3R-MoSeS (R3m), S on Se's site, in the growth that favours it most by r2SCAN+rVV10 with HSE06 band edges -> formation energy at the VBM for charge state 0 -0.05 eV
cubic TiC(100) on top of tetragonal Ag2BaGeS4(001) by r2SCAN+rVV10 with HSE06 band edges (remark: this method failed a lab check: a barrier's change between two metals on one substrate) -> electron Schottky barrier 1.08 eV, hole Schottky barrier 0.549 eV
Hf2Ru3Sn (P4/mmm, tetragonal) by r2SCAN -> resistivity–mean free path product along the worst axis 224 ×10⁻¹⁶ Ω m²
As2SeS2 (C2/c, monoclinic) by r2SCAN+rVV10 -> calculated bandgap 1.6 eV [expt.: As2SeS2 (amorphous): optical gap = 2.1 eV]
CdSb2Se4 (C2/m, monoclinic) by r2SCAN+rVV10 -> E_f -0.4 eV atom⁻¹
Sr2Mg12Ag5 (R-3m, rhombohedral) by r2SCAN -> closest Mg–Ag contact distance 2.83 Å, Ag–Ag nearest-neighbor distance 2.87 Å, closest Sr–Mg contact distance 3.62 Å
film of orthorhombic FeB(110) on cubic TiN(100) by r2SCAN+rVV10 -> work of separation per unit area 1.92 J m-2, shortest interatomic distance across the interface 2.07 Å, ΔΦ (film relative to the substrate) 2.03 eV
I41md NbP(001) on Fm-3m TiN(100) by r2SCAN+rVV10 -> shortest interatomic distance across the interface 2.35 Å
Cu2CdSnTeSe3 (Cm, monoclinic) by HSE06 -> calculated bandgap 0.6 eV
C2H6Ag2N12 (C2/c, monoclinic) by HSE06 with spin–orbit coupling (remark: The electrons are so heavy that they may hop rather than move in bands, which the calculation assumes) -> relaxation-time-normalized conductivity at 900 K (undoped, second-highest principal value) 0.00020 ×10¹⁸ per Ω m s, undoped electrical conductivity over relaxation time along the third principal axis at 900 K 0.00013 ×10¹⁸ per Ω m s
Tl4Nb2S11 (P-1, triclinic), on the r2SCAN+rVV10 structure by G₀W₀@HSE06 -> calculated min. direct gap 2.29 eV
Sr3CaSb4N4 (Cm, monoclinic) by r2SCAN -> E_f -0.6 eV atom⁻¹